formula; symmetry; case; experiment; method; remark; result
alpha-ZnSO4; -; -; -; HSE06; -; "computed direct band gap 6.32 eV; computed E_g^SOC 6.24 eV"
V2S3; P21/c; -; -; HSE06; -; computed E_g 0.34 eV
Hg3NpSe2Cl6; C2/m; -; -; r2SCAN+rVV10; -; "electron DOS effective mass 4.9 m_0; effective density of states for electrons at T = 300 K 2.7e+20 per cm³; spacing of the two lowest conduction bands in the spin channel of the CBM 0.03 eV; energy of the opposite-spin conduction band minimum above the CBM 0.13 eV; hole effective mass m_h* 3.1 m_0; hole DOS mass m_dh 3.3 m_0"
KOH; Cmc21; -; -; HSE06; -; "computed direct band gap 5.62 eV; computed E_g^SOC 5.60 eV"
TiO2; P63/mmc; under 8 GPa; TiO2 (phase not stated) at ambient pressure: band gap = 3.0 eV (bulk); r2SCANh; -; computed E_g 5.01 eV
RbKBi2F8; C2/m; -; -; PBEsol; -; ε_s 34.6
Ag3SnP7; P21/m; -; -; r2SCAN + SOC; The undoped crystal's own electrons and holes change the coefficient by 10 μV/K or more up to 10¹⁸ per cm³ at 600 K and up to 10¹⁹ at 900 K, and the second set's often at heavier doping and lower temperature too. Those values hang on the gap, and on giving electrons and holes the same relaxation time. r2SCAN usually makes a gap too narrow. HSE06 gives these bands a gap of 1.09 eV; "intrinsic conductivity per unit relaxation time (σ/τ) along the best-conducting principal axis at T = 600 K 0.011 ×10¹⁸ per Ω m s; intrinsic conductivity per unit relaxation time (σ/τ) along the best-conducting principal axis at T = 900 K 0.19 ×10¹⁸ per Ω m s; undoped σ/τ along the second-best conducting axis at 600 K 0.0093 ×10¹⁸ per Ω m s; undoped σ/τ along the second-best conducting axis at 900 K 0.16 ×10¹⁸ per Ω m s; smallest eigenvalue of the σ/τ tensor at zero doping and 600 K 0.0043 ×10¹⁸ per Ω m s; smallest eigenvalue of the σ/τ tensor at zero doping and 900 K 0.088 ×10¹⁸ per Ω m s"
K3Cd2SbO6; C2/m; Mn on Sb's site, in the growth that favours it most; -; r2SCAN with HSE06 band edges; -; "energy of formation for net charge +2 with the electron chemical potential at the VBM 2.07 eV; energy of formation for net charge +1 with the electron chemical potential at the VBM 1.66 eV; energy of formation for net charge 0 with the electron chemical potential at the VBM 2.46 eV; energy of formation for net charge -1 with the electron chemical potential at the VBM 3.78 eV"
Ca3Mn2Ge3O12; I41/a; -; -; r2SCAN+U shifted to the HSE06 gap; -; "absorption threshold for vertical transitions at α = 1 μm⁻¹ 2.87 eV; computed absorption edge offset above E_g 0.00 eV; absorption threshold for vertical transitions at α = 10 μm⁻¹ 2.99 eV; direct contribution to the absorption coefficient at 589 nm 0.00 per μm; limiting efficiency of a 0.5-micrometre-thick solar cell based on the direct absorption spectrum 4.2 %"
Co3Sn7; Im-3m; -; -; r²SCAN; -; "cobalt 3d density of states at the Fermi energy per eV per cobalt atom 0.45; tin 5s density of states at the Fermi energy per eV per tin atom 0.056; tin 5p density of states at the Fermi energy per eV per tin atom 0.18"
Ca2ZnIn; P4/mmm; -; -; r²SCAN; -; "Re ε_r at 633 nm wavelength -6.0; ε_2 at 633 nm 12"
W2MoCr; P4/mmm; -; -; r²SCAN; -; "shortest W–Cr bond length 2.64 Å; shortest W–Mo bond length 2.71 Å"
LiLaGe2; Pnma; electrons; -; r2SCAN + SOC; The undoped crystal's own electrons and holes change the coefficient by 10 μV/K or more up to 10²¹ per cm³ at 300 K, up to 10²¹ at 600 K and up to 10²¹ at 900 K, and the second set's often at heavier doping and lower temperature too. Those values, of which some even have their sign reversed, hang on the overlap, and on giving electrons and holes the same relaxation time. r2SCAN can close a real gap. HSE06 gives these bands no gap; "Seebeck coefficient at 300 K and a carrier concentration of 1e+18 cm⁻³ 5 μV K⁻¹; Seebeck coefficient at 300 K and a carrier concentration of 1e+19 cm⁻³ 5 μV K⁻¹; Seebeck coefficient at 300 K and a carrier concentration of 1e+20 cm⁻³ 5 μV K⁻¹; Seebeck coefficient at 300 K and a carrier concentration of 1e+21 cm⁻³ 0 μV K⁻¹"
tetragonal CaHI(001)/palmierite-type Ba3V2O8(01-12) heterostructure; -; -; -; r2SCAN+rVV10 with HSE06 band edges; -; "valence band offset E_v(CaHI) − E_v(Ba3V2O8) 0.51 eV; conduction band offset E_c(CaHI) − E_c(Ba3V2O8) -0.92 eV"
TlLaGeSe4; Pbca; Sb on the Ge site, in the growth regime where the defect forms most readily; -; r2SCAN+rVV10 with HSE06 band edges; further charges may be stable; defect formation energy at mid-gap 1.04 eV
ordoñezite (ZnSb2O6); -; Sb-site vacancy; -; r2SCAN with HSE06 band edges; -; "(0/-1) CTL above the VBM 2.10 eV; (0/-1) CTL below the CBM 0.66 eV; (-1/-3) CTL above the VBM 2.73 eV; (-1/-3) CTL below the CBM 0.04 eV"
Al4SnGeTe2; I-4; +2.4% [110] uniaxial strain; -; PBEsol; -; "orientationally averaged effective hole mass (harmonic average) 0.180 m_0; elastic strain energy 3.361 meV/atom; uniaxial stress (+ tensile, − compressive) 1.594 GPa"
wurtz-stannite Ag2ZnSiS4; -; antisite Zn on the Ag sublattice; -; r2SCAN with HSE06 band edges; -; "unpaired-spin count for q = +1 0.00; unpaired-spin count for q = 0 1; unpaired-spin count for q = -1 0.00"
Ca3Te2S; P-3m1; -; -; r2SCAN + SOC; -; electronic band gap at the r2SCAN+SOC level 1.50 eV
Hf3NiSi3; C2/m; -; -; r²SCAN; -; formation enthalpy -0.89 eV atom⁻¹
MnPdO4; C2/m; calculated at 600 K; -; r2SCAN+U+rVV10; -; "frequency ω at which the normalized cumulative κ_L reaches 50% 141 cm-1; frequency ω at which the normalized cumulative κ_L reaches 90% 278 cm-1"
RbCeCuSe3; Cmcm; -; -; HSE06; -; computed E_g 1.64 eV
Sr2Hf3O8; C2/m; (100) facet, Sr-terminated, with 4 O beneath, from the bulk band edges; -; r²SCAN; -; surface ionisation energy 3.63 eV
NbRh2Al; P4/mmm; -; -; r2SCAN+rVV10; -; "resistivity–mean free path product in the basal plane 8.256 10⁻¹⁶ Ω m²; ρλ product along [001] 8.589 10⁻¹⁶ Ω m²"
P63/mmc PtSn(10-10) on Fm-3m MgO(100); -; -; -; r2SCAN+rVV10 with HSE06 band edges; this method failed a lab check: a barrier's change between two metals on one substrate; "n-type Schottky barrier height 3.49 eV; p-type Schottky barrier height 3.20 eV"
Fr2NpO2Br4; P21/c; -; -; r2SCAN+U; -; "number of electrons in occupied 6d states per Np atom 1.8; centre of gravity of the occupied Np 6d states with respect to the top of the valence band -2.83 eV; number of electrons in occupied 5f states per Np atom 3.8; centre of gravity of the occupied Np 5f states with respect to the top of the valence band -1.58 eV; number of electrons in occupied 2p states per O atom 4.3; centre of gravity of the occupied O 2p states with respect to the top of the valence band -3.15 eV"
PtSnGe; F-43m; -; -; r²SCAN; -; "absorption cross section per unit volume of a small sphere in water from 400 to 700 nm 14 μm²/μm³; absorption cross section per unit volume of a small sphere in water from 700 to 1350 nm 5.9 μm²/μm³"
CaLaAlO4; I4mm; -; -; r²SCAN; -; "energy above the ground-state hull 29 meV/atom; E_coh per atom 6.47 eV atom⁻¹; theoretical density 5.30 g/cm³"
Cs2Pb(TeO3)2; R-3m; -; -; r²SCAN; -; non-SOC r2SCAN band gap 3.19 eV
chalcopyrite CdGeAs2; I-42d; -; -; r2SCAN + SOC; The undoped crystal's own electrons and holes change the coefficient by 10 μV/K or more up to 10¹⁹ per cm³ at 600 K and up to 10¹⁹ at 900 K, and the second set's often at heavier doping and lower temperature too. Those values, of which some even have their sign reversed, hang on the gap, and on giving electrons and holes the same relaxation time. r2SCAN usually makes a gap too narrow. HSE06 gives these bands a gap of 0.52 eV; "Seebeck coefficient S (undoped, DOS scattering, 300 K) -223 μV K⁻¹; Seebeck coefficient S (undoped, DOS scattering, 600 K) -109 μV K⁻¹; Seebeck coefficient S (undoped, DOS scattering, 900 K) -74 μV K⁻¹"
Ta2Te2Se3S3; Pm; 1/1 SL; -; HSE06; -; computed E_g 0.00 eV
Sn3Se4Te2; P3m1; under 3 GPa; -; MS-PBEl; -; N(E) within ~0.2 eV of E_F 0.208 states/eV per atom